{"compound": "ScHfFe4", "space_group": "F-43m", "method": "r2SCAN meta-GGA", "unit cell volume [Å³]": 347.8, "number of formula units Z": 4, "volume per atom [Å³]": 14.49}
{"compound": "LaIr2B2C", "space_group": "I4/mmm", "method": "r2SCAN meta-GGA", "unit cell volume (12 atoms) [Å³]": 157.6}